With DFT-HSE06, we obtain for an AlSiSe3(10-13) slab in P-31m (Se-terminated, with Se, a half-occupied layer of Si, Se, Al, Se and Se beneath, from the bulk band edges) a conduction band minimum below the vacuum level of 3.9 eV.
Calculations on RhPoBr in C2/m with r2SCAN+rVV10 yield an E_exf of 20.9 meV/Å², an E_exfol/atom of 91 meV atom⁻¹, a single-layer ionization energy (IE) of 5.34 eV and an electron affinity (EA) of a single layer of 4.01 eV.
With r2SCAN + SOC, we obtain for electrons in Sr2SnSe3 in Immm a Seebeck coefficient S at T = 900 K and doping concentration 1e+18 cm⁻³ of -641 uV/K, a Seebeck coefficient S at T = 900 K and doping concentration 1e+19 cm⁻³ of -443 uV/K, a Seebeck coefficient S at T = 900 K and doping concentration 1e+20 cm⁻³ of -249 uV/K and a Seebeck coefficient S at T = 900 K and doping concentration 1e+21 cm⁻³ of -75 uV/K.
With DFT-r2SCAN, we obtain for SnMg2Ca8 in Immm a spectral width of the hyperbolic regime of 0.00 eV and a mean imaginary dielectric constant ε₂ due to interband transitions at wavelengths of 800 to 2500 nm of 31.
Calculations on BiInBa2As in P2_1/m with r2SCAN+rVV10 yield a ΔHf of -1.0 eV per atom.
With r2SCAN+rVV10, we obtain for C18H30N8NiO10 in P-1 a Ni-site Vzz of -4.18 ×10²¹ V/m², a Ni-site field-gradient asymmetry parameter of 0.10, a size of the Ni NMR quadrupolar coupling CQ of 16.4 MHz and a highest-frequency Ni NQR line of 8.20 MHz.
Calculations on Si(100) covered by ZrTe3 with r2SCAN with HSE06 band edges (remark: this method failed its lab check) yield an electron barrier height of 0.26 eV and a hole barrier height of 0.85 eV.
With r2SCAN+rVV10, we obtain for ordered W0.5Mo0.5Se1.5S0.5 in P-6m2 a volume of 20 A^3/atom.
With r2SCAN with HSE06 band edges, we obtain for F incorporated on the O sublattice in Y3ONS2 in C2/m (in the growth that favours it most) (remark: further charges may be stable) a ΔEf(q = +1) with the Fermi energy at the VBM of -2.73 eV.
Calculations on AlZn2AgO4 in I-42m (at 600 K) with DFT-r2SCAN yield a lattice contribution to the thermal conductivity along a within one grain of size 100 nm of 1.9 W/mK, a grain-interior phonon thermal conductivity parallel to b at 100 nm grain size of 1.9 W/mK and a single-grain lattice thermal conductivity κl (c axis, 100 nm grain) of 1.5 W/mK.
Calculations on RhMg2Si2 in P4/mbm with DFT-r2SCAN yield a CIELAB lightness L* of 74, a CIE a* of 1, a CIELAB yellow-blue coordinate b* of -1 and a C* value in CIELAB color space of 1.
Calculations on Li2PaUO6 in R-3 with DFT-r2SCAN yield an average Bader volume of Li of 3.3 Å3, an average Bader volume of Pa of 15.8 Å3, an average Bader volume of U of 15.4 Å3 and an average Bader volume of O of 15.4 Å3.